Calculations on Ca₃Se₂Te (P3̄m1, #164) with DFT-PBEsol yield a bulk modulus of 48 GPa.
Calculations on Hf3Zr2Sn (Cmmm) with DFT-r2SCAN yield an absorption of a small sphere in water (400 to 700 nm) of 14 μm²/μm³ and an absorption of a small sphere in water (700 to 1350 nm) of 4.7 μm²/μm³.
Calculations on the point defect Mg_Ga in hexagonal Ga₂S₃ (Wyckoff position 6a (0.01, 0.33, 0)) with r²SCAN with HSE06 band edges yield a transition level above valence band (0/-1) of 0.83 eV and a transition level below conduction band (0/-1) of 2.09 eV.
With DFT-r2SCAN, we obtain for RbLi₆IrO₆ (R3̄m, #166) a hole mass (in the ab plane) of 14 m_e and a hole mass (along c) of 7.9 m_e.
Calculations on InAl₂P₃ (Imm2, #44) with DFT (LDA) (remark: doubtful) yield a mean electron mass of 0.33 m_e.
Calculations on Ba2NpN3 (Cmme) with DFT-r2SCAN yield a volume of 20.8 Å³/atom.
With Boltzmann transport at a constant relaxation time (r²SCAN's bands fitted to HSE06's, with spin-orbit coupling), we obtain for AgGaTeSe (Cc, #9) (temperature: 600, bands: hse06, doping: 19) a Seebeck coefficient with 10¹⁹ electrons per cm³ at 600 K from the bands alone of -133 μV/K, a conductivity mass with 10¹⁹ electrons per cm³ at 600 K of 0.14 mₑ, a complexity factor with 10¹⁹ electrons per cm³ at 600 K of 0.8, a peak power factor with electrons at 600 K for 10 fs of 3.5 μW/(cm K²), a peak power factor with electrons at 600 K for 10 fs along the best axis of 3.7 μW/(cm K²) and a ratio of the best axis's peak power factor with electrons at 600 K to the worst axis's at that doping of 1.1.
Calculations on the point defect Alᵢ in AgAlO₂ (P6₃/mmc, #194) with r²SCAN with HSE06 band edges (remark: further charges may be stable) yield a transition level above valence band (+3/+2) of 0.91 eV, a transition level below conduction band (+3/+2) of 1.93 eV, a transition level above valence band (+2/+1) of 1.38 eV and a transition level below conduction band (+2/+1) of 1.46 eV.
With r²SCAN+rVV10, we obtain for ZnIn₄P₄S (R3m, #160) an energy of formation of -0.44 eV/atom.
Calculations on the Ti₃Al₇ (112̄) surface (C2/m, #12) with DFT-r2SCAN yield a surface energy of 1.54 J/m2.
With r²SCAN+rVV10 shifted to the HSE06 gap, we obtain for W₂MoSe₂S₄ (P3m1, #156) a calculated onset above band gap of 0.90 eV, an onset of direct absorption at 10 per μm of 2.16 eV, a direct absorption at 589 nm of 8.7 per μm and an efficiency of an ideal solar cell 0.5 μm thick by direct absorption of 11.8 %.
Calculations on paired Sn-on-V and V-on-Sn antisites in SnV₂O₇ (Pa3̄, #205) (charge: 0) with DFT-r2SCAN yield an energy to exchange two nearby atoms of 2.51 eV.